Computed values

compound  space group  functional  result
Ga5Cu2O2N  No. 9  r²SCAN  volume of the conventional unit cell (Z = 16) 2214 Å³; volume per atom 13.84 Å³
Sb4SSeTe4  R3m  rev-vdW-DF2  volume of the unit cell (hexagonal axes, 30 atoms) 903.4 Å³; volume per atom 30.11 Å³
Mg2ZnBeTe4  I-4  r²SCAN  volume of the conventional unit cell 470.6 Å³; number of formula units Z 2
ZrTaSnS6  Cm  r²SCAN+D3(BJ)  volume of the conventional unit cell (Z = 2) 394.6 Å³
Zn6CuIr  No. 25  MACE-MPA-0 (machine-learned potential)  unit cell volume (8 atoms) 111.6 Å³
AlGa4InP6  No. 8  PBE  unit cell volume 530.0 Å³; number of atoms in the cell 24
SnPdCuAg  No. 216  PBEsol  volume of the conventional unit cell 254.4 Å³; number of formula units Z 4
MgCr2O4  Cmcm  AM05  volume of the conventional unit cell (28 atoms) 256.2 Å³
HgCs2GePo4  No. 121  r²SCAN+rVV10  volume of the unit cell 640.2 Å³; number of formula units Z 2
In4P3As  No. 8  r²SCAN  cell volume V 422.4 Å³; number of formula units Z 2
C8H4N2  P21/c  HSE06+D3  unit cell volume (28 atoms) 319.3 Å³
molybdenum trichloride (MoCl3)  No. 162  r²SCAN+U  unit-cell volume (Z = 2) 212.4 Å³
hexagonal lanthanum bromide  -  PBE+D3  cell volume 245.0 Å³; number of atoms in the cell 8; volume per atom 30.62 Å³
alpha-PbO2-type germanium dioxide  No. 60  mBEEF  volume of the unit cell (12 atoms) 109.5 Å³; volume per atom 9.125 Å³
AlB2N3  No. 155  r²SCAN+D3(BJ)  cell volume V (hexagonal axes) 380.0 Å³; number of atoms in the cell 36; volume per atom 10.55 Å³
C7H5NdO7S  No. 2  r²SCAN+rVV10  unit cell volume (Z = 2) 447.7 Å³
CsNiV3O9  P-6c2  r²SCAN  unit cell volume (Z = 2) 455.3 Å³
K2PtC2  P-3m1  PBEsol  conventional cell volume 117.2 Å³; number of atoms in the cell 5
Zn3Mg3S5Se  No. 1  r²SCAN  unit-cell volume 258.8 Å³; number of atoms in the cell 12
Al2In2PSbAs2  No. 6  WC  conventional cell volume 212.5 Å³; number of atoms in the cell 8
Zr2Ge  No. 140  r²SCAN  cell volume (Z = 4) 240.5 Å³
SnRa2  No. 225  r²SCAN  cell volume 648.5 Å³; number of atoms in the cell 12; volume per atom 54.04 Å³
InGa2Y3N6  No. 12  PET-MAD-S 1.6 (machine-learned potential)  conventional cell volume 307.6 Å³; number of formula units Z 2; volume per atom 12.82 Å³
barium dititanate (BaTi2O5)  No. 63  r²SCAN  unit cell volume 411.2 Å³; number of atoms in the cell 32